Calculated properties

We ran r²SCAN+rVV10 on Ba8PtO2 (C2/m, no. 12) and found that its principal EFG component V_zz at the O site is -0.76 ×10²¹ V/m², its η_Q(O) is 0.13, its modulus of the oxygen nuclear quadrupole coupling e²Qq/h is 0.473 MHz and its highest NQR transition frequency for O is 0.141 MHz.
We ran r²SCAN on YIrAl5 (P4/mmm, no. 123) and found that its principal EFG component V_zz at the Y site is -0.60 ×10²¹ V/m² and its η_Q(Y) is 0.00.
We ran r²SCAN on Ba3Sc2H2O5 (I4/mmm, no. 139) and found that its principal EFG component V_zz at the Sc site is 4.75 ×10²¹ V/m², its η_Q(Sc) is 0.00, its modulus of the scandium nuclear quadrupole coupling e²Qq/h is 25.3 MHz, its highest NQR transition frequency for Sc is 5.42 MHz, its principal EFG component V_zz at the H site is 0.083 ×10²¹ V/m² and its η_Q(H) is 0.00.
We ran r²SCAN on TaWB2 (Pmc21, no. 26) and found that its principal EFG component V_zz at the Ta site is -2.66 ×10²¹ V/m², its η_Q(Ta) is 0.62, its modulus of the tantalum nuclear quadrupole coupling e²Qq/h is 204 MHz, its highest NQR transition frequency for Ta is 41.9 MHz, its principal EFG component V_zz at the W site is -4.26 ×10²¹ V/m² and its η_Q(W) is 0.91.